First-principles data

monoclinic V₂MnAgO₇ (C2) by r2SCAN+U -> volume of the conventional unit cell 286.4 Å³, number of atoms in the cell 22
wurtzite cadmium telluride by PET-MAD-S 1.6+D3(BJ) (machine-learned potential) -> cell volume 138.2 Å³, number of atoms in the cell 4
body-centered cubic magnesium by MEAM (force field) -> unit cell volume (2 atoms) 45.66 Å³, volume per atom 22.83 Å³
monoclinic C₁₆H₁₁BrO (Pc) by r2SCAN+rVV10 -> unit-cell volume 592.2 Å³, number of atoms in the cell 58
rhombohedral BiGe₆As (R3m) by DFT-PBEsol -> conventional cell volume (hexagonal axes, 24 atoms) 498.7 Å³
tetragonal RuNiBaGe₂ (I-4m2) by DFT-r2SCAN -> unit-cell volume 208.0 Å³, number of atoms in the cell 10, volume per atom 20.80 Å³
trigonal Au₂HfYGe₂ (P-3m1) by MACE-MPA-0 (machine-learned potential) -> unit-cell volume 120.6 Å³, number of atoms in the cell 6
Co3Ni (P2/m) by MACE-MPA-0 (machine-learned potential) -> unit cell volume 87.07 Å³, number of formula units Z 2
tetragonal tungsten trisulfide (P4/nmm) by DFT-PBE -> cell volume 264.3 Å³, number of atoms in the cell 8
cubic Y₄P₃Bi (Pm-3m) by Hartree-Fock -> volume of the unit cell 219.7 Å³, number of atoms in the cell 8
B2SbP (P-4m2) by DFT-r2SCAN -> conventional cell volume (4 atoms) 58.55 Å³, volume per atom 14.64 Å³
orthorhombic SnF₃Br (Pmmn) by r2SCAN+D3(BJ) -> conventional cell volume (10 atoms) 194.1 Å³
CsKMgPb (Ama2) by PET-OMAD-S (machine-learned potential) -> unit cell volume 690.3 Å³, number of atoms in the cell 16
Ba4Se3S (Pm-3m) by PBEsol+D3 -> cell volume V 270.8 Å³, number of atoms in the cell 8
trigonal hafnium oxide (P-3m1) by DFT-r2SCAN -> cell volume V (3 atoms) 43.68 Å³
α-cristobalite silica by DFT-PBE -> cell volume 179.0 Å³, number of atoms in the cell 12